1. ZnIn2Se2S2 in P1, no. 1, calculated at 600 K: r²SCAN+rVV10 median free path (heat carriers) 44 nm, median speed (heat carriers) 2.0 km/s, median lifetime (heat carriers) 19 ps
2. Cd2Br3F in C2/m, no. 12, calculated at 300 K: r²SCAN+rVV10 median free path (heat carriers) 12 nm, median speed (heat carriers) 1.4 km/s, median lifetime (heat carriers) 7.7 ps
3. ZnSnAs2 in R3m, no. 160, calculated at 600 K: r²SCAN+rVV10 median free path (heat carriers) 75 nm, median speed (heat carriers) 2.2 km/s, median lifetime (heat carriers) 36 ps
4. Co(SO4)F in P-1, no. 2, calculated at 300 K: r²SCAN+U median free path (heat carriers) 12 nm, median speed (heat carriers) 2.8 km/s, median lifetime (heat carriers) 3.8 ps
5. YOF in Pnma, no. 62, calculated at 600 K: DFT (r2SCAN) median free path (heat carriers) 5.6 nm, median speed (heat carriers) 3.1 km/s, median lifetime (heat carriers) 2.0 ps
6. Zn2(SeO3)F2 in Pnma, no. 62, calculated at 300 K: DFT (r2SCAN) median free path (heat carriers) 23 nm, median speed (heat carriers) 2.6 km/s, median lifetime (heat carriers) 8.5 ps
7. Sr2Ni2ZrS5 in C2/m, no. 12, calculated at 300 K: DFT (r2SCAN) median free path (heat carriers) 14 nm, median speed (heat carriers) 2.3 km/s, median lifetime (heat carriers) 5.6 ps
8. ScNbO4 in Pnc2, at 300 K: DFT (r2SCAN) median free path (heat carriers) 30 nm, median speed (heat carriers) 3.5 km/s, median lifetime (heat carriers) 7.2 ps
9. Ti2Ni2GaSb in I-42d, no. 122, calculated at 300 K: DFT (r2SCAN) median free path (heat carriers) 74 nm, median speed (heat carriers) 3.2 km/s, median lifetime (heat carriers) 20 ps
10. CuAl5S8 in F-43m, no. 216, calculated at 600 K: DFT (r2SCAN) median free path (heat carriers) 39 nm, median speed (heat carriers) 3.9 km/s, median lifetime (heat carriers) 9.8 ps
11. ZnMnO3 in R-3, at 600 K: r²SCAN+U median free path (heat carriers) 20 nm, median speed (heat carriers) 3.9 km/s, median lifetime (heat carriers) 4.3 ps
12. Gd3FeO6 in Cmc21, no. 36, calculated at 600 K: r²SCAN+U median free path (heat carriers) 27 nm, median speed (heat carriers) 2.7 km/s, median lifetime (heat carriers) 8.1 ps